First-principles data

With rVV10, we obtain for ZrVB4 [P6/mmm] a volume of the unit cell of 54.72 Å³ and a number of atoms in the cell of 6.